{"compound": "SnAgIrHf", "space_group": "I-4m2", "method": "r²SCAN", "cell volume (8 atoms) [Å³]": 143.6}
{"compound": "Hf3Mn3Ru4Ir2", "space_group": "P4/mmm", "method": "r²SCAN", "cell volume (12 atoms) [Å³]": 184.9}
{"compound": "MgPb2Sn2S5", "space_group": "Imm2", "method": "r2SCAN+rVV10+SOC", "cell volume [Å³]": 475.0, "number of formula units Z": 2}
{"compound": "NbPd2Al", "space_group": "P4/mmm", "method": "HISS+SOC", "cell volume (4 atoms) [Å³]": 59.81}
{"compound": "YMnFeSi2", "space_group": "I-4m2", "method": "r²SCAN", "cell volume [Å³]": 159.1, "number of formula units Z": 2}
{"compound": "ZnO", "space_group": "R3m", "method": "r²SCAN", "cell volume (hexagonal axes) [Å³]": 213.9, "number of formula units Z": 9, "volume per atom [Å³]": 11.88}
{"compound": "Cu15Mg6Li15Sb4", "space_group": "P-3m1", "method": "r²SCAN", "cell volume [Å³]": 634.4, "number of formula units Z": 1, "volume per atom [Å³]": 15.86}
{"compound": "Cu2Ge", "space_group": "Fm-3m", "method": "HSE", "cell volume [Å³]": 183.2, "number of atoms in the cell": 12}